Crystal	Symmetry	Case	Method	Adsorption energy of N by RPBE [eV]
Sr<sub>19</sub>In<sub>13</sub>	P4/m, no. 83	(001) face	RPBE	-0.50